Calculated properties

Calculations on orthorhombic CoGeMn in No. 62 with r2SCAN + spin-orbit coupling yield a Co orbital magnetic moment (spin quantization axis along b) of 0.029 μB and a Co orbital moment for magnetization along the a axis of 0.021 μB.

With HSE06, we obtain for triclinic Cu$_9$H$_2$O$_{20}$P$_4$ in No. 2 a theoretical band gap of 3.65 eV.

With r2SCAN+rVV10, we obtain for Ra5Se4S in Immm a NN Ra–S separation of 3.32 Å and a NN Ra–Se separation of 3.37 Å.

Calculations on InSnS2 in P-1 with r2SCAN+rVV10 yield an effective mass m$_n$* for electrons 18° away from [111] of 0.33 m0, a m$_e$* at 23° from the (010) plane normal of 2.1 m0 and an effective mass m$_n$* for electrons 21° away from [10$\bar{1}$] of 2.4 m0.

Calculations on Rh (111)/TiO$_2$ (110) (rutile structure) with r2SCAN+rVV10 yield an equilibrium interfacial distance d$_0$ of 1.79 Å.

Calculations on triclinic Cr$_2$F$_8$W in No. 2 with r2SCAN+U yield a Pugh's ratio B/G of 3.08, a longitudinal sound velocity v$_L$ of 4.33 km s⁻¹, a transverse speed of sound of 2.06 km s⁻¹, an average sound velocity of 2.32 km s⁻¹, a Θ$_D$ of 293 K and a minimum lattice thermal conductivity of 0.85 W/m·K.

With r2SCAN, we obtain for tetragonal Co$_2$Si$_2$Tb in No. 139 a phonon energy at which the cumulative resistivity at 77 K reaches 50% of its total of 14 meV.

With r2SCAN+rVV10, we obtain for monoclinic Ba$_2$NPZn in No. 11 a zz component of the Zn electric-field-gradient tensor in its principal axis system of 15.1 ×10²¹ V/m², an EFG asymmetry parameter η at the Zn site of 0.51, a Zn NQCC (absolute value) of 44.5 MHz, a highest pure quadrupole resonance frequency of zinc of 12.8 MHz, a zz component of the P electric-field-gradient tensor in its principal axis system of 2.60 ×10²¹ V/m² and an EFG asymmetry parameter η at the P site of 0.64.

Calculations on hexagonal Ba$_6$Nd$_2$O$_{17}$Ti$_4$ in No. 194 with r2SCAN yield an average Bader charge of Ba of 1.59 e, an average Bader charge of Nd of 2.17 e, an average Bader charge of Ti of 2.25 e and an average Bader charge of O of -1.34 e.

Calculations on monoclinic Ba$_5$LaO$_6$ in No. 12 with r2SCAN yield a root-mean-square displacement of Ba along one axis at 298 K of 0.091 Å, a root-mean-square displacement of La along one axis at 298 K of 0.078 Å and a root-mean-square displacement of O along one axis at 298 K of 0.106 Å.

With r2SCAN+rVV10, we obtain for Pa-3 RuSe2(100) on P4/nmm SnO(001) an ideal work of separation (W$_{sep}$) of 0.53 J m⁻², a minimum distance across the interface d$_{min}$ of 2.76 Å and an interface dipole Δ of 0.54 eV.

Calculations on SrRhSi6 in P4/mmm (on the lattice of SrRhAl6) with MS-PBEl (remark: doubtful: a control may not isolate what it is meant to, or may not be quite as described) yield a DOS near E$_F$ (about ±0.2 eV) of 0.296 states/eV per atom.

With r2SCAN, we obtain for orthorhombic BLa$_3$S$_6$ in No. 36 a theoretical minimum direct band gap of 2.24 eV.

With r2SCAN, we obtain for tetragonal AuFeNi$_6$ in No. 123 (remark: metallic, and in good metals electrons carry most of the heat) a Pugh's ratio B/G of 2.31, a longitudinal sound velocity v$_L$ of 5.44 km s⁻¹, a transverse speed of sound of 2.85 km s⁻¹, an average sound velocity of 3.19 km s⁻¹, a Θ$_D$ of 420 K and a minimum lattice thermal conductivity of 1.2 W/m·K.

With r2SCAN, we obtain for cubic AuMn$_5$S$_8$ in No. 216 a size of the spin moment per gold atom with spin-orbit interaction included of 0.17 μB and a total m$_s$ (with SOC) of 10.01 μB per formula unit.

Calculations on tetragonal NiP$_2$Zr in No. 129 with r2SCAN yield a G of 82 GPa and a Young's modulus (Y) of 211 GPa.